Calculated properties

Calculations on Zn₄ZrTiO₈ [No. 12] with hybrid DFT (HSE06) yield a theoretical minimum direct band gap of 3.80 eV and a theoretical Eg (with SOC) of 3.54 eV.
Calculations on AlZnSn [P63mc] with DFT (PBEsol) yield an electronic DOS in a window of about ±0.2 eV centered on the Fermi energy of 0.348 states/eV per atom, a ħω_p (directional average) of 6.969 eV, a bare in-plane plasma frequency ωp,ab of 7.106 eV, a ħω_p,c of 6.686 eV, a directionally averaged resistivity–mean free path product of 11.07 10⁻¹⁶ Ω m² and a bulk resistivity × MFP, basal plane of 10.69 10⁻¹⁶ Ω m².
Calculations on Co4Ga [I4/m] with DFT (PBEsol) yield a current-weighted carrier mean free path ℓ (300 K) of 19 nm and a spin polarisation of the current towards the majority spin of 94 %.
Calculations on Cs₃RbPb₅Po(CO₃)₄F₄ [No. 160] with PBE0 yield a net magnetic moment μ of 0.00 μ_B/atom.
With DFT (r2SCAN), we obtain for Mn₄Ir₇Ge₆ [No. 229] an average volume per atom of 15.3 A^3/atom.
Calculations on WTeO6 [P21/c] with DFT (r2SCAN) yield an electron effective mass m* of 0.58 m₀.
Calculations on Sc₃Ni₇Cu₂ [No. 166] with DFT (r2SCAN) yield an optical dielectric constant (real part, 633 nm) of -10 and an imaginary permittivity ε″ at 633 nm of 23.
Calculations on Ti₄RhAu [No. 123] with MACE-MPA-0 (machine-learned potential) yield an average volume per atom of 16.2 A^3/atom.